First-principles data

NiAs-type palladium monotelluride was studied in r2SCAN, where its ρλ figure of merit for basal-plane transport equals 13.19 10⁻¹⁶ Ω m² and its ρ_0λ along c equals 7.346 10⁻¹⁶ Ω m².
Within r2SCAN, L12 Pt3In (No. 221) (-1.5% biaxial strain in the (001) plane, other dimensions held) is found to have a ρλ figure of merit for basal-plane transport of 9.152 10⁻¹⁶ Ω m², a ρ_0λ along c of 9.867 10⁻¹⁶ Ω m², an energy relative to the unstrained structure of 11.49 meV/atom and a mean in-plane stress σ_∥ (positive = tensile) of -7.911 GPa.
Within r2SCAN, CaCuO2 (P4/mmm) (at 5 GPa) is found to have a ρλ figure of merit for basal-plane transport of 12.06 10⁻¹⁶ Ω m² and a ρ_0λ along c of 796.2 10⁻¹⁶ Ω m².
Within PBEsol, Ti2Ag (No. 139) is found to have a ρλ figure of merit for basal-plane transport of 14.41 10⁻¹⁶ Ω m² and a ρ_0λ along c of 10.03 10⁻¹⁶ Ω m².